DFT results

Crystal  Symmetry  Theory  Remark  Result
monoclinic Pt2InSi2  C2/m  rev-vdW-DF2  -  volume of the unit cell 174.6 Å³; number of atoms in the cell 10
monoclinic Ta2CN  Cm  DFT-r2SCAN  -  volume of the unit cell 355.1 Å³; number of formula units Z 8
Mg2RuGa  P63/mmc  PET-OMAD-S (machine-learned potential)  -  volume of the unit cell 138.1 Å³; number of formula units Z 2
triclinic Nd28C2O41  P-1  DFT-r2SCAN  -  volume of the unit cell (71 atoms) 1105 Å³
tetragonal Au2Pt4CdMg5  I4/mmm  DFT-PBEsol  -  volume of the unit cell 388.7 Å³; number of formula units Z 2
orthorhombic PdFe3Sc4  Cmmm  DFT-PBEsol  doubtful: it relaxed to a cell whose proportions differ from the given one's by over 8%  volume of the unit cell (Z = 2) 244.1 Å³; volume per atom 15.26 Å³
monoclinic RuAlF6  P2_1/c  DFT-r2SCAN  -  volume of the unit cell (16 atoms) 181.8 Å³
tetragonal Al2RhRu  P4/mmm  DFT (LDA)  -  volume of the unit cell (4 atoms) 51.58 Å³
cubic K2Te  Fm-3m  DFT-HSE06  -  volume of the unit cell (12 atoms) 550.7 Å³; volume per atom 45.89 Å³
orthorhombic Sc2LaF9  Cmmm  DFT-PBE  -  volume of the unit cell (24 atoms) 477.8 Å³
hexagonal Zn3Ag6La2  P-62m  DFT-r2SCAN  -  volume of the unit cell 232.8 Å³; number of formula units Z 1; volume per atom 21.16 Å³
orthorhombic Ga2GeO5  Pnnm  DFT-r2SCAN  -  volume of the unit cell 395.6 Å³; number of formula units Z 4
Nb3Sn2  P4/mbm  DFT-PBEsol  -  volume of the unit cell (10 atoms) 193.6 Å³; volume per atom 19.36 Å³
orthorhombic CuTiB  Cmcm  MACE-MPA-0 (machine-learned potential)  -  volume of the unit cell (12 atoms) 131.1 Å³
trigonal CaSrBaF6  P3m1  DFT-r2SCAN  -  volume of the unit cell 148.0 Å³; number of formula units Z 1
orthorhombic Nb3Ta3C4  Amm2  DFT-PBEsol  -  volume of the unit cell 236.4 Å³; number of formula units Z 2; volume per atom 11.82 Å³
Rb3LiCe2S6  C2/m  r2SCAN+rVV10  -  volume of the unit cell (24 atoms) 657.8 Å³; volume per atom 27.41 Å³
trigonal HgCd3Sn4S8  P-3m1  DFT-r2SCAN  -  volume of the unit cell 412.8 Å³; number of formula units Z 1
orthorhombic Al5Ni3Ru2  Cmmm  vdW-DF3-opt2  -  volume of the unit cell (20 atoms) 250.4 Å³
AgGa3  Pm-3m  DFT-r2SCAN  -  volume of the unit cell 70.68 Å³; number of formula units Z 1
monoclinic Au2TeS  Cm  r2SCAN+rVV10  -  volume of the unit cell 193.8 Å³; number of atoms in the cell 8; volume per atom 24.22 Å³
monoclinic C4H12Cl4Se2Te  P2_1/c  r2SCAN+rVV10  -  volume of the unit cell 644.0 Å³; number of atoms in the cell 46
zinc-blende BeS  F-43m  DFT-r2SCAN  -  volume of the unit cell (Z = 4) 115.7 Å³; volume per atom 14.46 Å³
orthorhombic YBC3  Pbam  DFT-PBE  -  volume of the unit cell 201.2 Å³; number of atoms in the cell 20; volume per atom 10.06 Å³
tetragonal LaMg8  I4/mmm  DFT-PBEsol  -  volume of the unit cell (18 atoms) 439.8 Å³
tetragonal Ga2S3  I-42d  DFT-r2SCAN  -  volume of the unit cell 859.6 Å³; number of atoms in the cell 40
cubic W3Ta5  Im-3m  DFT-PBEsol  -  volume of the unit cell (16 atoms) 268.6 Å³; volume per atom 16.79 Å³
orthorhombic Bi3Sr  Immm  r2SCAN+rVV10  -  volume of the unit cell (8 atoms) 258.2 Å³
monoclinic Pt9Si  C2/m  DFT-r2SCAN  -  volume of the unit cell (Z = 16) 2474 Å³; volume per atom 15.46 Å³
orthorhombic Al3GaN3P  Amm2  AM05  -  volume of the unit cell (16 atoms) 203.8 Å³
rhombohedral AgBa2O2F  R-3m  DFT-PBEsol  -  volume of the unit cell (hexagonal axes) 396.3 Å³; number of atoms in the cell 18
WLi2O4(IV)  -  DFT-r2SCAN  -  volume of the unit cell 287.6 Å³; number of atoms in the cell 28